Crystal & Symmetry & Theory & Result \\
\hline
CaScCu2 & P4/mmm & r²SCAN & plasma frequency 5.08 eV; rms Fermi velocity 4.99 ×10⁵ m/s; resistivity times mean free path 9.92 ×10⁻¹⁶ Ω m²; lowest plasma frequency 4.41 eV; highest plasma frequency 5.39 eV; resistivity times mean free path along best axis 9.19 ×10⁻¹⁶ Ω m² \\
Mg4Ag5 & Immm & r²SCAN & plasma frequency 7.28 eV; rms Fermi velocity 11.4 ×10⁵ m/s; resistivity times mean free path 11.0 ×10⁻¹⁶ Ω m²; lowest plasma frequency 7.04 eV; highest plasma frequency 7.54 eV; resistivity times mean free path along best axis 10.4 ×10⁻¹⁶ Ω m² \\
Cm & Fm-3m & r²SCAN & plasma frequency 3.92 eV; rms Fermi velocity 4.20 ×10⁵ m/s; resistivity times mean free path 14.1 ×10⁻¹⁶ Ω m² \\
Sr2Pd6BAs & R-3m & r²SCAN & plasma frequency 2.92 eV; rms Fermi velocity 3.52 ×10⁵ m/s; resistivity times mean free path 22.5 ×10⁻¹⁶ Ω m²; lowest plasma frequency 2.54 eV; highest plasma frequency 3.57 eV; resistivity times mean free path along best axis 15.9 ×10⁻¹⁶ Ω m² \\
Ba2Au3Al4Ge & P-4m2 & r²SCAN & plasma frequency 4.00 eV; rms Fermi velocity 5.17 ×10⁵ m/s; resistivity times mean free path 17.1 ×10⁻¹⁶ Ω m²; lowest plasma frequency 2.15 eV; highest plasma frequency 4.65 eV; resistivity times mean free path along best axis 12.8 ×10⁻¹⁶ Ω m² \\
Ca2Pt2In3Ga & Cm & r²SCAN & plasma frequency 4.66 eV; rms Fermi velocity 6.72 ×10⁵ m/s; resistivity times mean free path 16.1 ×10⁻¹⁶ Ω m²; lowest plasma frequency 3.87 eV; highest plasma frequency 5.07 eV; resistivity times mean free path along best axis 13.9 ×10⁻¹⁶ Ω m² \\
Sc2Ta3Ge4 & P21/c & r²SCAN & plasma frequency 2.61 eV; rms Fermi velocity 3.44 ×10⁵ m/s; resistivity times mean free path 26.1 ×10⁻¹⁶ Ω m²; lowest plasma frequency 2.42 eV; highest plasma frequency 2.82 eV; resistivity times mean free path along best axis 22.4 ×10⁻¹⁶ Ω m² \\
Y3GeTe2 & Immm & r2SCAN+rVV10 & plasma frequency 3.64 eV; rms Fermi velocity 6.73 ×10⁵ m/s; resistivity times mean free path 25.5 ×10⁻¹⁶ Ω m²; lowest plasma frequency 3.40 eV; highest plasma frequency 4.03 eV; resistivity times mean free path along best axis 22.0 ×10⁻¹⁶ Ω m² \\